Simulation summary

orthorhombic BCo2Ga in Cmcm, orthorhombic was studied in DFT (r2SCAN), where its magnetic moment equals 2.0 μB per formula unit.

Within DFT (r2SCAN), monoclinic O12Ru2ScSr6 in C2/m, monoclinic is found to have a magnetic moment of 5.00 μB per formula unit.

Within r2SCAN+rVV10, orthorhombic Cu2GeNi in Pmmn, orthorhombic is found to have a total spin moment of 0.00 μB per formula unit.

tetragonal MnS2 in P4_2/mnm, tetragonal was studied in DFT (r2SCAN), where its net magnetic moment equals 0.00 μB/formula unit.

Within r2SCAN+U, monoclinic CoNaO4Ta in P2_1/c, monoclinic (remark: the magnetic order is undecided) is found to have a magnetic moment per formula unit of 3.00 μB.

rhombohedral Ga2Li2Rh in R-3m, rhombohedral was studied in DFT (r2SCAN), where its net magnetic moment equals 0.00 μB per formula unit.

Within r2SCAN+rVV10, trigonal Cd2Cl6Pb in P-31m, trigonal is found to have a net moment of 0.00 μB/formula unit.

Within r2SCAN+rVV10, CPN3 in C2 is found to have a magnetic moment of 0.00 μB/formula unit.

Within r2SCAN+U, AcNpO4 in R-3m (remark: the magnetic order is undecided) is found to have a net magnetic moment of 2.00 μB per formula unit.

Within DFT (r2SCAN), Y2GaTe in Cmcm is found to have a magnetic moment of 0.19 μB/formula unit.

Within DFT (r2SCAN), rhombohedral Ni2O6RuTi in R3, rhombohedral is found to have a total spin moment of 2.0 μB/formula unit.

monoclinic Ba3CrO9U2 in Cm, monoclinic was studied in r2SCAN+U, where its magnetic moment equals 0.00 μB/formula unit.

Within MGGAC, trigonal Cl6CuNiRb2 in P-3m1, trigonal (remark: another spin order may be lower) is found to have a total spin moment of 3.0 μB/formula unit.

Within r2SCAN+rVV10, trigonal Bi2Li2Mg in P-3m1, trigonal is found to have a net moment per formula unit of 0.00 μB.

orthorhombic ErNiSc in Pnma, orthorhombic was studied in BEEF-vdW (remark: 4f moments left out), where its total magnetization per formula unit equals 0.00 Bohr magnetons.

Within DFT (r2SCAN), tetragonal Ba2CrO5Sr in I4/mcm, tetragonal is found to have a total magnetization per formula unit of 0.00 Bohr magnetons.

Within DFT (r2SCAN), tetragonal Pd5TeY in P4/mmm, tetragonal is found to have a total magnetization per formula unit of 0.00 Bohr magnetons.

monoclinic Ag5In5O48S12Tl2 in P2/m, monoclinic was studied in hybrid DFT (HSE06), where its magnetic moment per formula unit equals 0.00 μB.

Within r2SCAN+rVV10, orthorhombic Ga2N2O8Sn2 in Pnnm, orthorhombic is found to have a magnetic moment per formula unit of 0.00 μB.

Within r2SCANh, monoclinic Ba2O10W3 in C2/m, monoclinic is found to have a magnetic moment per formula unit of 0.00 μB.

Within HSE06+D3, monoclinic Br2NbO4Ta in Pm, monoclinic is found to have a total spin moment of 0.00 μB per formula unit.

Within DFT (r2SCAN), orthorhombic Bi3Rh in Pnma, orthorhombic is found to have a net magnetic moment of 0.00 μB per formula unit.

Within DFT (r2SCAN), tetragonal CrMn2Ni in P4/mmm, tetragonal (remark: doubtful) is found to have a magnetic moment of 5.01 μB per formula unit.

CGaTa2 MAX phase was studied in DFT (r2SCAN), where its total spin moment equals 0.00 μB/formula unit.